First-principles data

hybrid DFT (HSE06) gives CsLaIn2Br6 (space group R3) a unit cell volume (hexagonal axes) of 1337 Å³ and a number of atoms in the cell of 30.
PET-OMAD-S (machine-learned potential) predicts that Zn2Cd4S5Se (space group P1) has a unit cell volume of 279.0 Å³ and a number of atoms in the cell of 12.
PBEsol+D3 gives Ga4As3P (space group P-43m) a unit cell volume (8 atoms) of 176.1 Å³ and a volume per atom of 22.01 Å³.
DFT-PBE predicts that Ba2LaCu2BiO7 (space group Pmm2) has a unit cell volume of 206.2 Å³ and a number of formula units Z of 1.
rVV10 gives CH4N2O (space group Pnma) a unit cell volume of 259.5 Å³, a number of atoms in the cell of 32 and a volume per atom of 8.109 Å³.
r2SCAN+rVV10 predicts that Li3H2 (space group R-3m) has a unit cell volume (hexagonal axes, Z = 3) of 153.0 Å³.
r2SCAN+D3(BJ)-ATM predicts that Ba2GaNbO6 (space group Fm-3m) has a unit cell volume of 521.1 Å³ and a number of formula units Z of 4.
DFT (r2SCAN) gives LiSb2 (lithium antimonide) (space group P4/mmm) a unit cell volume (3 atoms) of 72.48 Å³.
DFT (r2SCAN) predicts that In3Ga2P5 (indium gallium phosphide) (space group Imm2) has a unit cell volume of 468.5 Å³ and a number of atoms in the cell of 20.
HSE12 predicts that YGe (yttrium germanide) (space group P2_1/m) has a unit cell volume (4 atoms) of 90.25 Å³.
DFT (LDA) predicts that intermetallic Ca3InPd4 (space group Im-3m) has a unit cell volume (16 atoms) of 298.2 Å³ and a volume per atom of 18.64 Å³.
DFT-PBEsol predicts that CdMg5S6 (cadmium magnesium sulfide) (space group P3m1) has a unit cell volume of 274.9 Å³, a number of formula units Z of 1 and a volume per atom of 22.91 Å³.
DFT (r2SCAN) gives Ni4Zn2AlGe (space group Pmmm) a unit cell volume of 94.08 Å³ and a number of formula units Z of 1.
DFT (r2SCAN) gives Pt4ZnB2 (platinum zinc boride) (space group P-3m1) a unit cell volume of 90.93 Å³, a number of formula units Z of 1 and a volume per atom of 12.99 Å³.
PBE+U predicts that NaGeVO4 (space group Pnma) has a unit cell volume (Z = 4) of 335.2 Å³.
DFT-PBE predicts that HfGeO4 (space group I4_1/a) has a unit cell volume (24 atoms) of 256.0 Å³ and a volume per atom of 10.67 Å³.
DFT-PBEsol gives La6GeTe3S2 (space group C2/m) a unit cell volume (Z = 2) of 703.5 Å³.
r2SCAN+rVV10 predicts that Rb2AgBSe4 (space group Cm) has a unit cell volume of 477.1 Å³, a number of formula units Z of 2 and a volume per atom of 29.82 Å³.
DFT (r2SCAN) predicts that intermetallic LaY2Fe9 (space group R-3m) has a unit cell volume (hexagonal axes, Z = 3) of 579.7 Å³.
DFT (r2SCAN) predicts that Ac2RuZn (space group Fm-3m) has a unit cell volume of 430.1 Å³, a number of atoms in the cell of 16 and a volume per atom of 26.88 Å³.
PET-OMAD-S (machine-learned potential) predicts that RbNa2Ag3P2 (rubidium sodium silver phosphide) (space group R-3m) has a unit cell volume (hexagonal axes, 24 atoms) of 553.5 Å³.
SevenNet-0 (machine-learned potential) predicts that Ca2MgNP (space group P4/mmm) has a unit cell volume (Z = 1) of 94.58 Å³.
DFT-PBE predicts that Cd5I8Br2 (space group I-4) has a unit cell volume of 1975 Å³, a number of formula units Z of 2 and a volume per atom of 65.82 Å³.
r2SCANh predicts that Gd2Si2O7 (space group C2/m) has a unit cell volume of 294.8 Å³ and a number of formula units Z of 2.
DFT-PBE predicts that Cd2LaTaN4 (cadmium lanthanum tantalum nitride) (space group I-4m2) has a unit cell volume of 232.0 Å³ and a number of formula units Z of 2.
PET-OMat-S+D3(BJ) (machine-learned potential) gives As4S4TeSe (space group Imm2) (remark: doubtful: it relaxed to a cell whose proportions differ from the given one's by over 8%) a unit cell volume of 495.5 Å³ and a number of formula units Z of 2.
DFT (r2SCAN) gives NaBC4N4 (space group Fd-3m) a unit cell volume (Z = 8) of 1638 Å³ and a volume per atom of 20.48 Å³.
r2SCAN+rVV10 gives Ac2TeI2 (space group R-3m) a unit cell volume (hexagonal axes, 15 atoms) of 627.0 Å³.
r2SCAN+D3(BJ) predicts that ScNbB2 (scandium niobium boride) (space group Amm2) has a unit cell volume (8 atoms) of 96.53 Å³.
MACE-MPA-0 (machine-learned potential) gives Fe2CoNiB2 (space group Fmm2) a unit cell volume (Z = 4) of 213.8 Å³.
HSEsol+SOC gives Ti3TaC2 (space group R-3m) a unit cell volume (hexagonal axes) of 466.2 Å³ and a number of formula units Z of 6.
DFT (LDA) predicts that BSe (space group Fm-3m) has a unit cell volume (8 atoms) of 98.99 Å³.